At the r2SCAN+rVV10 level, Bi3AlTeCl4 (space group R-3m) shows a unit cell volume (hexagonal axes, 54 atoms) of 1800 Å³. At the GGA-PBE level, LiCrSSe (space group R3m, #160) shows a unit cell volume (hexagonal axes) of 207.3 Å³ and a number of formula units Z of 3. At the revPBE level, niobium phosphide (NbP) (space group Fm3̄m, #225) shows a unit cell volume of 131.6 Å³ and a number of formula units Z of 4. According to MEAM (force field), Ni (space group Fm-3m) has a unit cell volume (4 atoms) of 43.67 Å³. At the GGA-PBEsol level, intermetallic TiOsIrAl (space group F4̄3m, #216) shows a unit cell volume of 222.1 Å³ and a number of formula units Z of 4. According to r2SCAN meta-GGA, the scandium niobium nitride ScNbN₂ (space group P6₃/mmc, #194) has a unit cell volume (Z = 2) of 86.32 Å³. At the GGA-PBE level, the vanadium tantalum carbide VTaC₂ (space group R3̄m, #166) shows a unit cell volume (hexagonal axes) of 121.9 Å³ and a number of atoms in the cell of 12. At the r2SCAN meta-GGA level, Hf₄Nb₂Pt₆In₄SnSb (space group C2, #5) shows a unit cell volume of 756.0 Å³ and a number of formula units Z of 2. According to HSE06+D3(BJ), Ga₂IBr (space group C2/m, #12) has a unit cell volume of 535.2 Å³ and a number of formula units Z of 4. According to TM, A15 Nb₃Si (space group Pm3̄n, #223) has a unit cell volume (8 atoms) of 130.9 Å³. At the PET-OMat-S (machine-learned potential) level, YAl2Ga6 (space group P6/mmm) shows a unit cell volume (9 atoms) of 170.5 Å³. According to r2SCAN meta-GGA, intermetallic PdAg₃Au₃In₅ (space group P3m1, #156) has a unit cell volume of 260.5 Å³, a number of atoms in the cell of 12 and a volume per atom of 21.71 Å³. According to r2SCAN meta-GGA, BaAu₂GeS₄ (space group C222₁, #20) has a unit cell volume of 798.4 Å³ and a number of formula units Z of 4. According to r2SCAN+rVV10, sodium yttrium bromide (Na₃YBr₆) (space group P3̄1c, #163) has a unit cell volume of 585.6 Å³ and a number of formula units Z of 2. At the vdW-DF3-opt1 level, intermetallic YCu₄Ag (space group F4̄3m, #216) shows a unit cell volume of 348.6 Å³, a number of atoms in the cell of 24 and a volume per atom of 14.53 Å³. According to GGA-PBEsol, the zirconium nickel antimonide ZrNi₄Sb (space group F4̄3m, #216) has a unit cell volume (24 atoms) of 321.3 Å³ and a volume per atom of 13.39 Å³.